tetragonal La5In4Sn (No. 123) by r²SCAN -> orbital-resolved DOS at EF for La 5d (eV⁻¹ per La atom) 0.78, orbital-resolved DOS at EF for La 4f (eV⁻¹ per La atom) 0.10, orbital-resolved DOS at EF for In 5s (eV⁻¹ per In atom) 0.047, orbital-resolved DOS at EF for In 5p (eV⁻¹ per In atom) 0.27, orbital-resolved DOS at EF for Sn 5s (eV⁻¹ per Sn atom) 0.053, orbital-resolved DOS at EF for Sn 5p (eV⁻¹ per Sn atom) 0.90
triclinic HgIn2ThBr6 (No. 1) by r2SCAN+rVV10 -> orbital-resolved DOS at EF for Hg 5d (eV⁻¹ per Hg atom) 0.001, orbital-resolved DOS at EF for In 5s (eV⁻¹ per In atom) 0.043, orbital-resolved DOS at EF for In 5p (eV⁻¹ per In atom) 0.041, orbital-resolved DOS at EF for Th 6d (eV⁻¹ per Th atom) 0.005, orbital-resolved DOS at EF for Th 5f (eV⁻¹ per Th atom) 0.004, orbital-resolved DOS at EF for Br 4p (eV⁻¹ per Br atom) 0.004
tetragonal SrLa2Ag2 (No. 127) by r²SCAN -> orbital-resolved DOS at EF for Sr 4d (eV⁻¹ per Sr atom) 1.08, orbital-resolved DOS at EF for La 5d (eV⁻¹ per La atom) 1.93, orbital-resolved DOS at EF for La 4f (eV⁻¹ per La atom) 0.18, orbital-resolved DOS at EF for Ag 4d (eV⁻¹ per Ag atom) 0.050
tetragonal WCrSi4 (No. 123) by r²SCAN -> orbital-resolved DOS at EF for W 5d (eV⁻¹ per W atom) 0.11, orbital-resolved DOS at EF for Cr 3d (eV⁻¹ per Cr atom) 0.13, orbital-resolved DOS at EF for Si 3p (eV⁻¹ per Si atom) 0.029
orthorhombic LaMn2PN (No. 63) by r²SCAN -> orbital-resolved DOS at EF for La 5d (eV⁻¹ per La atom) 0.35, orbital-resolved DOS at EF for La 4f (eV⁻¹ per La atom) 0.064, orbital-resolved DOS at EF for Mn 3d (eV⁻¹ per Mn atom) 0.61, orbital-resolved DOS at EF for P 3p (eV⁻¹ per P atom) 0.11, orbital-resolved DOS at EF for N 2p (eV⁻¹ per N atom) 0.071
trigonal BiSn4Te7 (No. 164) by r2SCAN+rVV10 -> orbital-resolved DOS at EF for Bi 6s (eV⁻¹ per Bi atom) 0.026, orbital-resolved DOS at EF for Bi 6p (eV⁻¹ per Bi atom) 0.20, orbital-resolved DOS at EF for Sn 5s (eV⁻¹ per Sn atom) 0.22, orbital-resolved DOS at EF for Sn 5p (eV⁻¹ per Sn atom) 0.11, orbital-resolved DOS at EF for Te 5s (eV⁻¹ per Te atom) 0.012, orbital-resolved DOS at EF for Te 5p (eV⁻¹ per Te atom) 0.39
orthorhombic V2B (No. 70) by r²SCAN -> orbital-resolved DOS at EF for V 3d (eV⁻¹ per V atom) 0.73, orbital-resolved DOS at EF for B 2p (eV⁻¹ per B atom) 0.044
orthorhombic Ag6Zn4Al (No. 63) by r²SCAN -> orbital-resolved DOS at EF for Ag 4d (eV⁻¹ per Ag atom) 0.034, orbital-resolved DOS at EF for Zn 3d (eV⁻¹ per Zn atom) 0.004, orbital-resolved DOS at EF for Al 3p (eV⁻¹ per Al atom) 0.39
orthorhombic BaMgAl (No. 62) by r²SCAN -> orbital-resolved DOS at EF for Ba 5d (eV⁻¹ per Ba atom) 1.02, orbital-resolved DOS at EF for Al 3p (eV⁻¹ per Al atom) 1.68
tetragonal MgHf3 (No. 139) by r²SCAN -> orbital-resolved DOS at EF for Hf 5d (eV⁻¹ per Hf atom) 0.61
cubic ZrAgAuZn (No. 216) by r²SCAN -> orbital-resolved DOS at EF for Zr 4d (eV⁻¹ per Zr atom) 1.07, orbital-resolved DOS at EF for Ag 4d (eV⁻¹ per Ag atom) 0.075, orbital-resolved DOS at EF for Au 5d (eV⁻¹ per Au atom) 0.057, orbital-resolved DOS at EF for Zn 3d (eV⁻¹ per Zn atom) 0.015
LaAuAl4 (Cmcm) by r²SCAN -> orbital-resolved DOS at EF for La 5d (eV⁻¹ per La atom) 0.38, orbital-resolved DOS at EF for La 4f (eV⁻¹ per La atom) 0.10, orbital-resolved DOS at EF for Au 5d (eV⁻¹ per Au atom) 0.053, orbital-resolved DOS at EF for Al 3p (eV⁻¹ per Al atom) 0.19